{"formula": "TiAsH", "sg": "F4̄3m, no. 216", "xc": "rVV10", "cell volume V [Å³]": 193.5, "number of formula units Z": 4, "volume per atom [Å³]": 16.13}
{"formula": "In₄PN₃", "sg": "P4̄3m, no. 215", "xc": "PBE", "unit-cell volume [Å³]": 146.4, "number of formula units Z": 1, "volume per atom [Å³]": 18.31}
{"formula": "AcSb", "sg": "Fm3̄m, no. 225", "xc": "r²SCAN+rVV10", "volume of the conventional unit cell [Å³]": 310.6, "number of atoms in the cell": 8}
{"formula": "Li2InBi", "sg": "Fm-3m", "xc": "r²SCAN+rVV10", "conventional cell volume (Z = 4) [Å³]": 347.4, "volume per atom [Å³]": 21.71}
{"formula": "Sn2RuSe6", "sg": "P3m1", "xc": "r²SCAN+rVV10", "volume of the unit cell (27 atoms) [Å³]": 651.8}
{"formula": "LuTaO₄", "sg": "Cmmm, no. 65", "xc": "r²SCAN", "unit cell volume (Z = 2) [Å³]": 154.5}
{"formula": "In₇GaTe₄Se₁₆", "sg": "I4̄, no. 82", "xc": "r²SCAN+rVV10", "volume of the unit cell [Å³]": 1576, "number of formula units Z": 2}
{"formula": "westerveldite (FeAs)", "xc": "PBEsol", "volume of the unit cell [Å³]": 103.3, "number of formula units Z": 4}